compound  symmetry  functional  result
Cd2ZnSe3  Cc  PBEsol  unit cell volume (Z = 4) 624.7 Å³; volume per atom 26.03 Å³
Ag2HgSiSeS3  Cm  r2SCAN  unit cell volume 370.1 Å³; number of atoms in the cell 16; volume per atom 23.13 Å³
K3Cr2F9  P6_3/mmc  PBE+U  unit cell volume (28 atoms) 447.7 Å³
Pt2CoPdNi4Si4  Fmm2  r2SCAN  unit cell volume (48 atoms) 586.9 Å³
TiRuIrAl  P4mm  PET-MAD-S 1.6 (machine-learned potential)  unit cell volume 56.28 Å³; number of formula units Z 1
LiPdTe2  R-3m  r2SCAN  unit cell volume (hexagonal axes) 281.3 Å³; number of formula units Z 3
SrScAl2  Amm2  HSE06  unit cell volume (8 atoms) 203.8 Å³
Ca3Pd2Ge4  C2/m  r2SCAN  unit cell volume 378.7 Å³; number of atoms in the cell 18